Task: estimate the DFT-r2SCAN result for CoNiIr [Imm2].
Answer: hyperbolic window width 0.00 eV and average interband dielectric loss factor ε″ over the 800–2500 nm band 65